{"compound": "hexagonal barium aluminum oxide(10-11)", "space_group": "No. 173", "system": "O termination above 2 O and, on the other side, 3 O termination above Al", "method": "r2SCAN", "mean surface energy [J/m²]": 1.49, "filled surface states above valence top [eV]": 1.18, "empty surface states below conduction bottom [eV]": 0.49, "mean tensile surface stress averaged over directions [N/m]": 0.9}
{"compound": "BeCdSe2", "space_group": "No. 33", "system": "native beryllium interstitial", "method": "r²SCAN with HSE06 band edges", "remark": "further charges may be stable", "zero phonon line (hole capture at charge +1) [eV]": 1.81, "relaxation energy (hole capture at charge +1) [eV]": 0.67, "mean phonon energy (hole capture at charge +1) [meV]": 36, "lower bound on the Huang Rhys factor (hole capture at charge +1)": 18.5, "classical barrier to nonradiative capture (hole capture at charge +1) [eV]": 0.48, "emission peak if radiative (hole capture at charge +1) [eV]": 1.14}
{"compound": "SnMgO2", "space_group": "No. 107", "system": "(100) in-plane biaxial strain of -0.5%", "method": "rVV10", "lowest optical phonon at the zone centre (negative if imaginary) [cm⁻¹]": 200.0}
{"compound": "Cs2MnTe2", "space_group": "Ibam", "system": "at 300 K", "method": "r²SCAN+rVV10", "median free path (heat carriers) [nm]": 13, "median speed (heat carriers) [km/s]": 1.3, "median lifetime (heat carriers) [ps]": 7.2}
{"compound": "SbSO", "space_group": "No. 139", "system": "under uniaxial strain of -1% in the [110] direction", "method": "r2SCAN", "remark": "without LO-TO splitting", "highest zone-center phonon frequency [cm⁻¹]": 522}
{"compound": "Mn5Ge3", "space_group": "No. 193", "system": "neutral vacant manganese site, Wyckoff 4d, x = 1/3, y = 2/3, z = 0, manganese-rich growth", "method": "r2SCAN", "unrelaxed formation energy [eV]": 0.89, "change of net moment [μB]": -1.7}
{"compound": "InZnNiSc", "space_group": "No. 216", "method": "r2SCAN", "states at the Fermi level per eV per atom of its element (Sc 3d)": 0.77, "states at the Fermi level per eV per atom of its element (Ni 3d)": 0.49, "states at the Fermi level per eV per atom of its element (Zn 3d)": 0.013, "states at the Fermi level per eV per atom of its element (In 5s)": 0.019, "states at the Fermi level per eV per atom of its element (In 5p)": 0.28}
{"compound": "cubic SiGe(110) with a cubic LaRh2(110) overlayer", "method": "r²SCAN+rVV10 with HSE06 band edges", "remark": "this method failed a lab check: a barrier's change between two metals on one substrate", "electron barrier [eV]": 0.88, "hole barrier [eV]": 0.13}
{"compound": "Al4Ga4Mg5", "space_group": "No. 87", "method": "r2SCAN", "field gradient Vzz (Al) [×10²¹ V/m²]": 0.86, "field gradient's asymmetry (Al)": 0.16, "quadrupole coupling size (Al) [MHz]": 3.06, "highest NQR line (Al) [MHz]": 0.914}
{"compound": "CoLa2Sb3", "space_group": "No. 194", "method": "r²SCAN+rVV10", "volume [Å³ per atom]": 28}
{"compound": "NaBaFeH6", "space_group": "F-43m", "method": "r2SCAN", "net magnetic moment [μB per atom]": 0.1}
{"compound": "KSbF5", "space_group": "Cm", "method": "r²SCAN shifted to the HSE06 gap", "onset of direct absorption at 1 per μm [eV]": 5.05, "calculated onset above band gap [eV]": 0.34, "onset of direct absorption at 10 per μm [eV]": 6.22, "direct absorption at 589 nm [per μm]": 0.00, "efficiency of an ideal solar cell 0.5 μm thick by direct absorption [%]": 0.0}
{"compound": "IrCoLaO6", "space_group": "No. 149", "system": "T/K = 300", "method": "r²SCAN+U", "lattice thermal conductivity (a) [W/(m K)]": 5.7, "lattice thermal conductivity (b) [W/(m K)]": 5.7, "lattice thermal conductivity (c) [W/(m K)]": 5.0}
{"compound": "RuTbSi", "space_group": "No. 62", "method": "r2SCAN", "resistivity rise at 300 K [% per K]": 0.37, "resistivity at 77 K [μΩ cm]": 12, "resistivity of 8nm wire along best of three axes at 300 K [μΩ cm]": 68, "current weighted mean free path at 300 K [nm]": 2.7, "Drude lifetime at 300 K [fs]": 7.7, "electronic thermal conductivity by Wiedemann Franz at 300 K [W/(m K)]": 9.7}
{"compound": "SmPN3", "space_group": "No. 15", "method": "r2SCAN", "field gradient Vzz (P) [×10²¹ V/m²]": -4.08, "field gradient's asymmetry (P)": 0.34}
{"compound": "InTeSe3", "space_group": "No. 11", "system": "conduction electrons", "method": "HSE06 + spin-orbit coupling", "Seebeck coefficient at 300 K (doping 1e+18 per cm³) [μV/K]": 1, "Seebeck coefficient at 300 K (doping 1e+19 per cm³) [μV/K]": 1, "Seebeck coefficient at 300 K (doping 1e+20 per cm³) [μV/K]": 0, "Seebeck coefficient at 300 K (doping 1e+21 per cm³) [μV/K]": -1}
{"compound": "rhombohedral bismuth iron oxide", "system": "(11-20) in-plane biaxial strain of -2%", "method": "HSE06", "remark": "doubtful", "hole mass (harmonic mean over directions) [m_e]": 1.786}
{"compound": "Ga2CaP2", "space_group": "No. 194", "system": "conduction electrons", "method": "r²SCAN + spin-orbit coupling", "remark": "The undoped crystal's own electrons and holes change the coefficient by 10 μV/K or more up to 10¹⁸ per cm³ at 600 K and up to 10¹⁹ at 900 K, and the second set's often at heavier doping and lower temperature too. Those values hang on the gap, and on giving electrons and holes the same relaxation time. r2SCAN usually makes a gap too narrow. HSE06 gives these bands a gap of 0.76 eV", "highest power factor over relaxation time (300 K) [×10¹⁰ W/(m K² s)]": 24, "highest power factor over relaxation time (600 K) [×10¹⁰ W/(m K² s)]": 60, "highest power factor over relaxation time (900 K) [×10¹⁰ W/(m K² s)]": 100}
{"compound": "Sr3BN3", "space_group": "No. 123", "system": "vacant boron site", "method": "HSE06", "transition level above valence band (+1/0) [eV]": 0.90, "transition level below conduction band (+1/0) [eV]": 0.43, "transition level above valence band (-2/-3) [eV]": 1.25}
{"compound": "IrPuCaO6", "space_group": "No. 163", "method": "r2SCAN", "energy above hull [meV/atom]": 85, "cohesive energy [eV/atom]": 5.51, "density [g/cm³]": 7.66, "formation energy with spin-orbit coupling [eV/atom]": -2.281}
{"compound": "ordered CdSe0.125Te0.875", "space_group": "No. 156", "system": "substitutional arsenic on the selenium site, 1 in every 4 substituted", "method": "HSE06", "remark": "doubtful: it includes the strain energy of another functional's geometry", "substitution energy [eV]": 2.3}
{"compound": "Sn2ZnCdCu4S8", "space_group": "No. 111", "method": "r²SCAN shifted to the HSE06 gap", "refractive index at 589 nm (across c)": 2.98, "refractive index at 589 nm (along c)": 3.15}
{"compound": "BaSbAsO6", "space_group": "No. 149", "method": "r2SCAN", "electron Frohlich coupling": 2.34, "electron polaron binding [meV]": 128, "electron polaron mass [m_e]": 0.72, "mean longitudinal polar phonon [meV]": 53}
{"compound": "ZnZrSi", "space_group": "No. 62", "method": "r2SCAN", "electrons per atom (filled shells, Zr 4d)": 3.5, "band centre from the Fermi level (filled shells, Zr 4d) [eV]": -2.45, "electrons per atom (filled shells, Zn 3d)": 9.9, "band centre from the Fermi level (filled shells, Zn 3d) [eV]": -8.17, "electrons per atom (filled shells, Si 3p)": 3.4, "band centre from the Fermi level (filled shells, Si 3p) [eV]": -3.78}